{"formula": "LaVMn2", "sg": "P4/nmm", "xc": "r2SCAN", "net magnetic moment [μB/atom]": 0.00}
{"formula": "CdHg2SeS2", "sg": "I-4m2", "xc": "HSE06", "calculated band gap [eV]": 0.64}
{"formula": "Ga2SrAs2O7", "sg": "R32", "xc": "r2SCAN", "gap slope with pressure [meV/GPa]": -5.2, "calculated gap slope with log volume [eV]": 0.35, "calculated least direct gap slope with log volume [eV]": -0.25, "hydrostatic bulk modulus [GPa]": 66.3}
{"formula": "MoNbGe4", "sg": "C2/m", "xc": "r²SCAN-L", "density of states within about 0.2 eV of the Fermi level [states/eV per atom]": 0.316}
{"formula": "Sn3STe5", "sg": "P3m1", "xc": "BEEF-vdW", "formation energy [eV/atom]": -0.10}
{"formula": "Sn3AgK", "sg": "I4mm", "xc": "r²SCAN+rVV10", "net magnetic moment [μB/atom]": 0.00}
{"formula": "CaP4O11", "sg": "Cmce", "xc": "r2SCAN", "electron density of states mass [m_e]": 0.59, "effective density of conduction states at 300 K [per cm³]": 1.1e+19, "distance to the next conduction band [eV]": 0.68, "hole density of states mass [m_e]": 26, "effective density of valence states at 300 K [per cm³]": 3.4e+21, "distance to the next valence band [eV]": 0.00}
{"formula": "ThSe", "sg": "Fm-3m", "xc": "r²SCAN+rVV10", "elastic constant (C11) [GPa]": 278, "elastic constant (C12) [GPa]": 27.0, "elastic constant (C44) [GPa]": 5.3}
{"formula": "CuY4O7", "sg": "C2/m", "xc": "r2SCAN", "energy above hull [meV/atom]": 59, "cohesive energy [eV/atom]": 6.65, "density [g/cm³]": 5.71}
{"formula": "BaCaFe4O7", "sg": "Cc", "xc": "r²SCAN+U", "mean Bader basin volume (Ba) [Å³]": 24.7, "mean Bader basin volume (Ca) [Å³]": 11.9, "mean Bader basin volume (Fe) [Å³]": 10.5, "mean Bader basin volume (O) [Å³]": 14.8}
{"formula": "Sb20Te66Se14 glass", "xc": "r²SCAN+rVV10", "density [g/cm³]": 5.707, "Young's modulus [GPa]": 20.179, "mean coordination": 2.477, "mean bond length [Å]": 2.821, "formation energy [eV/atom]": 0.029}
{"formula": "Sn2Ni2NbSc", "sg": "R3m", "xc": "r2SCAN", "rms displacement at 298 K (Sc, c) [Å]": 0.071, "rms displacement at 298 K (Sc, perpendicular to c) [Å]": 0.071, "rms displacement at 298 K (Nb, c) [Å]": 0.061, "rms displacement at 298 K (Nb, perpendicular to c) [Å]": 0.062, "rms displacement at 298 K (Ni, c) [Å]": 0.067, "rms displacement at 298 K (Ni, perpendicular to c) [Å]": 0.067}
{"formula": "InBa3Sb3", "sg": "Cmce", "xc": "r²SCAN+rVV10", "volume [Å³/atom]": 40.1}
{"formula": "Fm-3m Ir(111) on I4/mmm WSi2(001)", "xc": "r²SCAN+rVV10", "work of separation [J/m²]": 4.92, "shortest distance across [Å]": 2.32, "contact potential [eV]": 1.01}
{"formula": "ordered Mg0.5Cd0.5Te0.25S0.75", "sg": "Cm", "xc": "HSE06", "remark": "doubtful: it includes the strain energy of another functional's geometry", "formation energy [eV/atom]": -1.01}
{"formula": "Zn2Cu4Y3 (110) surface", "sg": "C2/m", "case": "15.5 Å slab", "xc": "HSE06", "calculated band gap [eV]": 0.00}
{"formula": "K6O2Te", "sg": "P-31m", "case": "lattice fixed to that of K6O2Se", "xc": "r2SCAN", "lowest optical phonon at the zone centre (negative if imaginary) [cm⁻¹]": -30.42}
{"formula": "Bi6SiTe10 (0001) surface", "sg": "R-3m", "case": "Te termination above Bi, Te, Bi, Te, Te, Bi, Te and Si", "xc": "r²SCAN+rVV10", "surface energy [J/m2]": 0.16}
{"formula": "AuAgPt2", "sg": "P4mm", "xc": "r2SCAN", "electrons per atom (filled shells, Pt 5d)": 9.1, "band centre from the Fermi level (filled shells, Pt 5d) [eV]": -2.86, "electrons per atom (filled shells, Ag 4d)": 9.8, "band centre from the Fermi level (filled shells, Ag 4d) [eV]": -4.38, "electrons per atom (filled shells, Au 5d)": 9.7, "band centre from the Fermi level (filled shells, Au 5d) [eV]": -4.22}
{"formula": "BaGeV2O8", "sg": "P-3", "case": "T/K = 300", "xc": "r2SCAN", "lattice thermal conductivity (a) [W/(m K)]": 2.8, "lattice thermal conductivity (b) [W/(m K)]": 2.8, "lattice thermal conductivity (c) [W/(m K)]": 1.8}
{"formula": "ZnCrO5P", "sg": "C2/c", "xc": "r²SCAN+U", "density [g/cm³]": 4.22}
{"formula": "cubic GaP(110) on a cubic SiGe(110) substrate, fit 2", "xc": "r²SCAN+rVV10 with dielectric-dependent hybrid r²SCAN band edges", "remark": "this method missed its lab check", "valence offset (film less substrate) [eV]": -0.85, "conduction offset (film less substrate) [eV]": 0.43}
{"formula": "C4H14CaN2O7", "sg": "P-1", "xc": "r²SCAN+rVV10", "shear modulus [GPa]": 7.0, "Young's modulus [GPa]": 18.5, "Poisson ratio": 0.32, "density [g/cm³]": 1.62, "hydrostatic bulk modulus [GPa]": 15.2, "universal anisotropy index": 2.4}
{"formula": "Np2PaLi3Te6", "sg": "C2/m", "xc": "r²SCAN+rVV10", "resistivity times mean free path along worst axis [×10⁻¹⁶ Ω m²]": 114, "spin polarisation of current [%]": 99}
{"formula": "ScAu2Al", "sg": "Fm-3m", "xc": "r2SCAN", "permittivity at 633 nm (ε1)": -10, "permittivity at 633 nm (ε2)": 13}
{"formula": "Zn5Au", "sg": "P-62m", "case": "(0001)-plane biaxial strain: -1.5%", "xc": "r2SCAN", "calculated band gap [eV]": 0.00}
{"formula": "K3SbO3", "sg": "P213", "xc": "r2SCAN", "elastic constant (C11) [GPa]": 33.5, "elastic constant (C12) [GPa]": 17.9, "elastic constant (C44) [GPa]": 12.6}
{"formula": "GaMnGe", "sg": "P4/nmm", "case": "dilute As solute", "xc": "r2SCAN", "remark": "it replaces Ge; with a chemical potential of 0.0 eV for the replaced atom", "heat of solution from its element [eV]": -0.29}
{"formula": "SnHfO4", "sg": "P2/c", "case": "bands: hse06, direction: fastest, kelvin: 300, field: 300, length: 50", "xc": "ensemble Monte Carlo (on r²SCAN's valleys corrected by HSE06)", "maximum drift velocity of electrons [10⁷ cm/s]": 1.70, "field at which electrons reach 90% of their maximum velocity [kV/cm]": 430, "fall of the electrons' velocity between the field of its maximum and twice that field [%]": 14, "drift velocity of electrons at 300 kV/cm [10⁷ cm/s]": 1.38, "mean energy of electrons at 300 kV/cm [eV]": 0.083, "mean velocity of electrons over their first 50 nm at 300 kV/cm [10⁷ cm/s]": 1.35}
{"formula": "Ag3Fe2NiIr", "sg": "Cm", "xc": "PBEsol", "calculated band gap [eV]": 0.00}
{"formula": "Pd5Se2", "sg": "C2/c", "xc": "optB88-vdW", "calculated band gap [eV]": 0.00}
{"formula": "La3NiInS7", "sg": "P63", "xc": "r²SCAN shifted to the HSE06 gap", "refractive index at long wavelengths": 2.45, "electronic permittivity": 6.00, "refractive index at 589 nm": 2.58, "birefringence at long wavelengths": 0.027, "birefringence at 589 nm": 0.053, "Abbe number": 14}